Simulation summary

- cubic TaN (100) on a ferroelectric orthorhombic HfO₂ (100) substrate: r2SCAN+rVV10 with HSE06 band edges (remark: this method failed a lab check: a barrier's change between two metals on one substrate) E_c − E_F at the interface 1.19 eV, E_F − E_v at the interface 4.85 eV
- Er contact on AlP (001): r2SCAN with HSE06 band edges (remark: this method failed a lab check: a barrier's change between two contacts on one III–V crystal; this method failed a lab check: a barrier's change between two nitrides or other such compounds on Si or Ge; 4f levels left out) E_c − E_F at the interface 0.147 eV, E_F − E_v at the interface 2.11 eV
- CaCu5-type ThIr₅ (101̄0) on a rhombohedral CdCN₂ (011̄2) substrate: r2SCAN+rVV10 with HSE06 band edges (remark: this method failed a lab check: a barrier's change between two metals on one substrate) E_c − E_F at the interface 1.52 eV, E_F − E_v at the interface 2.08 eV
- Fm-3m NbN(100) on P4/nmm SnO(001): r2SCAN+rVV10 with HSE06 band edges (remark: this method failed a lab check: a barrier's change between two metals on one substrate) E_c − E_F at the interface -0.267 eV, E_F − E_v at the interface 0.510 eV
- ZrZn2 on AlGaN2(10-10): r2SCAN with HSE06 band edges (remark: this method failed its lab check) E_c − E_F at the interface 1.23 eV, E_F − E_v at the interface 2.95 eV
- Ga₂O₃ (010) (β-gallia type) covered by Zn (0001): r2SCAN+rVV10 with HSE06 band edges E_c − E_F at the interface 1.12 eV
- TiGe₂ contact on CdS (0001): r2SCAN with HSE06 band edges (remark: this method failed a lab check: a barrier's change between two contacts on one III–V crystal; this method failed a lab check: a barrier's change between two nitrides or other such compounds on Si or Ge) E_c − E_F at the interface -0.11 eV, E_F − E_v at the interface 2.28 eV
- Pb contact on Si (001): r2SCAN with HSE06 band edges E_c − E_F at the interface 0.781 eV, E_F − E_v at the interface 0.338 eV; vs experiment: Pb on Si: Schottky barrier for electrons = 0.72 eV (single crystal, (111) face, clean cleaved surface, C-V), Schottky barrier for holes = 0.55 eV (300 K)
- a-Tb₀.₈Si₀.₂O₁.₆/GaN stack: r2SCAN with hybrid band edges (remark: a learned potential made the glass; this method failed a lab check: barrier for electrons; 4f levels left out) electron injection barrier 1.916 eV
- Fe₃Si contact on c-BN (110): r2SCAN with HSE06 band edges (remark: this method failed its lab check) E_c − E_F at the interface 2.42 eV, E_F − E_v at the interface 3.36 eV
- V(110) on ThO2(111) (fluorite structure): r2SCAN+rVV10 with HSE06 band edges E_c − E_F at the interface 1.67 eV
- amorphous Zr0.9Sn0.1O2 on GaN: r2SCAN with hybrid band edges (remark: a learned potential made the glass; this method failed a lab check: barrier for electrons) electron injection barrier 0.950 eV
- MAX-phase Ti₂AlN (0001) on a hexagonal BeO (101̄0) substrate: r2SCAN+rVV10 with HSE06 band edges (remark: this method failed a lab check: a barrier's change between two metals on one substrate) E_c − E_F at the interface 4.47 eV, E_F − E_v at the interface 5.13 eV
- VAu₂ contact on SiGe (001): r2SCAN with HSE06 band edges (remark: this method failed its lab check) E_c − E_F at the interface 0.71 eV, E_F − E_v at the interface 0.32 eV
- fcc Ag (100) on a tetragonal Ba₃TiS₅ (001) substrate: r2SCAN+rVV10 with HSE06 band edges (remark: this method failed a lab check: a barrier's change between two metals on one substrate) E_c − E_F at the interface 0.422 eV, E_F − E_v at the interface 1.78 eV
- Yb contact on Ge (001): r2SCAN with HSE06 band edges E_c − E_F at the interface 0.261 eV, E_F − E_v at the interface 0.392 eV
- F as an interstitial at the interface of NiSi2(001) on Si(001), 1.69×10¹⁴ per cm²: r2SCAN (remark: another sort of site lies lower; an idealized interface; this method failed its lab check) n-type Schottky barrier height 0.40 eV, p-type SBH 0.38 eV
- LuSi contact on O-terminated diamond (001): r2SCAN with HSE06 band edges (remark: this method failed its lab check) E_c − E_F at the interface 3.63 eV, E_F − E_v at the interface 1.67 eV
- ZrNi₂Ga contact on AlGaN₂ (0001): r2SCAN with HSE06 band edges (remark: this method failed its lab check) E_c − E_F at the interface 1.11 eV, E_F − E_v at the interface 3.07 eV
- Nb₆C₅ contact on Ge (111): r2SCAN with HSE06 band edges (remark: this method failed its lab check) E_c − E_F at the interface 0.40 eV, E_F − E_v at the interface 0.26 eV
- orthorhombic VB (111) on a tetragonal Ba₄As₂O (001) substrate: r2SCAN+rVV10 with HSE06 band edges (remark: this method failed a lab check: a barrier's change between two metals on one substrate) E_c − E_F at the interface -0.0703 eV, E_F − E_v at the interface 1.20 eV
- V(110) on YF3(111) (β-YF3 structure): r2SCAN+rVV10 with HSE06 band edges E_c − E_F at the interface 3.44 eV
- bcc Nb (110) on a rhombohedral GaF₃ (101̄4) substrate: r2SCAN+rVV10 with HSE06 band edges (remark: this method failed a lab check: a barrier's change between two metals on one substrate) E_c − E_F at the interface 1.76 eV, E_F − E_v at the interface 6.01 eV
- PdIn contact on CdSe (0001): r2SCAN with HSE06 band edges (remark: this method failed a lab check: a barrier's change between two contacts on one III–V crystal; this method failed a lab check: a barrier's change between two nitrides or other such compounds on Si or Ge) E_c − E_F at the interface -0.07 eV, E_F − E_v at the interface 1.48 eV
- Re contact on β-Ga₂O₃ (100): r2SCAN with HSE06 band edges (remark: this method failed its lab check) E_c − E_F at the interface 0.63 eV, E_F − E_v at the interface 3.56 eV
- tetragonal TiAl₃ (101) on an InSe (0001) (P6̄m2) substrate: r2SCAN+rVV10 with HSE06 band edges (remark: this method failed a lab check: a barrier's change between two metals on one substrate) E_c − E_F at the interface 0.58 eV, E_F − E_v at the interface 0.53 eV
- CoSi₂(001)/Si₀.₅Ge₀.₅(001) interface with interstitial O, sheet concentration of 1.62×10¹⁴ atoms/cm²: HSE06 (remark: an idealized interface; the same calculation in r2SCAN failed its lab check) n-type Schottky barrier height 0.65 eV, p-type SBH 0.28 eV
- hexagonal Ru (101̄1) on a hexagonal ZnO (101̄0) substrate: r2SCAN+rVV10 with HSE06 band edges (remark: this method failed a lab check: a barrier's change between two metals on one substrate) E_c − E_F at the interface 0.133 eV, E_F − E_v at the interface 2.39 eV; vs experiment: Ru on ZnO: Schottky barrier for electrons = 0.76 eV (epitaxial MBE film on sapphire)
- cubic Ba₃SnO (100) on a tetragonal BaTiO₃ (110) substrate: r2SCAN+rVV10 with HSE06 band edges (remark: this method failed a lab check: a barrier's change between two metals on one substrate) E_c − E_F at the interface -0.01 eV, E_F − E_v at the interface 3.29 eV
- hexagonal Hf (0001) on a tetragonal ThOTe (001) substrate: r2SCAN+rVV10 with HSE06 band edges (remark: this method failed a lab check: a barrier's change between two metals on one substrate) E_c − E_F at the interface -0.26 eV, E_F − E_v at the interface 0.81 eV
- fcc Au (111) on a rhombohedral Ga₂O₃ (0001) substrate: r2SCAN+rVV10 with HSE06 band edges (remark: this method failed a lab check: a barrier's change between two metals on one substrate) E_c − E_F at the interface 2.21 eV, E_F − E_v at the interface 2.42 eV; vs experiment: Au on Ga2O3 (β): Schottky barrier for electrons = 1.38 eV (I-V)
- tetragonal Pt₃Ge (112) on a monoclinic La₂Si₂O₇ (011) substrate: r2SCAN+rVV10 with HSE06 band edges (remark: this method failed a lab check: a barrier's change between two metals on one substrate) E_c − E_F at the interface 3.75 eV, E_F − E_v at the interface 3.20 eV